SrPt2In2 (space group P21/m); DFT-r2SCAN; DOS at the Fermi level 0.45 per eV per atom
Ba2Pd2Zn15 (space group R-3m); DFT-r2SCAN; DOS at the Fermi level 0.29 per eV per atom
Ti<sub>6</sub>GaSb (space group Pm-3); DFT-r2SCAN; DOS at the Fermi level 0.97 per eV per atom
Ti<sub>5</sub>Zn<sub>4</sub>Ga (space group P4/mmm); DFT-r2SCAN; DOS at the Fermi level 0.46 per eV per atom
In<sub>11</sub>Se<sub>16</sub> (space group P-4m2); r2SCAN+rVV10; DOS at the Fermi level 0.14 per eV per atom
RhIrZn<sub>4</sub>Ge<sub>2</sub> (space group P-6m2); DFT-r2SCAN; DOS at the Fermi level 0.18 per eV per atom
Ba2AgHfS5 (space group Cmc21); r2SCAN+rVV10; DOS at the Fermi level 0.29 per eV per atom
Ca2Rh3Ir2B4 (space group Fmmm); DFT-r2SCAN; DOS at the Fermi level 0.33 per eV per atom
Ca<sub>6</sub>Ag<sub>5</sub>Bi (space group Immm); DFT-r2SCAN; DOS at the Fermi level 0.47 per eV per atom
La8As3PSe4 (space group R-3m); r2SCAN+rVV10; DOS at the Fermi level 0.41 per eV per atom
Sc4AsS4 (space group I4/m); DFT-r2SCAN; DOS at the Fermi level 0.28 per eV per atom
Y<sub>2</sub>C<sub>2</sub>Se (space group C2/c); DFT-r2SCAN; DOS at the Fermi level 0.25 per eV per atom
Mg<sub>30</sub>ZnAlO<sub>32</sub> (space group P4/mmm); DFT-r2SCAN; DOS at the Fermi level 0.067 per eV per atom
Mg<sub>2</sub>NbRh<sub>3</sub> (space group P-3m1); DFT-r2SCAN; DOS at the Fermi level 0.19 per eV per atom
Hf<sub>3</sub>Ni (space group Cmcm); DFT-r2SCAN; DOS at the Fermi level 1.10 per eV per atom
Zr2CSe (space group R3m); DFT-r2SCAN; DOS at the Fermi level 0.11 per eV per atom
La<sub>3</sub>Cu<sub>2</sub>Zn (space group Cmmm); DFT-r2SCAN; DOS at the Fermi level 0.77 per eV per atom
Ti6Mn5Ga (space group Immm); DFT-r2SCAN; DOS at the Fermi level 0.89 per eV per atom
Ti<sub>2</sub>V<sub>5</sub>Mo<sub>4</sub> (space group C2/m); DFT-r2SCAN; DOS at the Fermi level 1.16 per eV per atom
Rb3AgMn2Br9 (space group P-3m1); r2SCAN+U+rVV10; DOS at the Fermi level 0.13 per eV per atom
Y<sub>6</sub>Si<sub>2</sub>AsSe<sub>3</sub> (space group C2/m); DFT-r2SCAN; DOS at the Fermi level 0.18 per eV per atom
PdPt<sub>5</sub> (space group Cmmm); DFT-r2SCAN; DOS at the Fermi level 1.18 per eV per atom
Sc<sub>6</sub>SnSe<sub>3</sub>S<sub>2</sub> (space group C2/m); DFT-r2SCAN; DOS at the Fermi level 0.40 per eV per atom
Ti<sub>4</sub>Pd<sub>5</sub>Zn (space group P4/mmm); DFT-r2SCAN; DOS at the Fermi level 0.70 per eV per atom
Ca2Ir3AlSi4 (space group P-4m2); DFT-r2SCAN; DOS at the Fermi level 0.49 per eV per atom
Li<sub>2</sub>MgSbS<sub>4</sub> (space group Imma); DFT-r2SCAN; DOS at the Fermi level 0.25 per eV per atom
HfTi<sub>3</sub>P (space group Pnma); DFT-r2SCAN; DOS at the Fermi level 0.78 per eV per atom
Sc<sub>4</sub>Bi<sub>3</sub>Sb (space group P2/c); r2SCAN+rVV10; DOS at the Fermi level 0.15 per eV per atom
LaZnSn<sub>2</sub> (space group P4/nmm); DFT-r2SCAN; DOS at the Fermi level 0.42 per eV per atom
Ca<sub>3</sub>Ni<sub>4</sub>Zn<sub>4</sub> (space group I-43m); DFT-r2SCAN; DOS at the Fermi level 0.74 per eV per atom
LaSc2Ni9 (space group P63/mmc); DFT-r2SCAN; DOS at the Fermi level 0.87 per eV per atom
Y<sub>4</sub>RuIr (space group C2/c); DFT-r2SCAN; DOS at the Fermi level 0.63 per eV per atom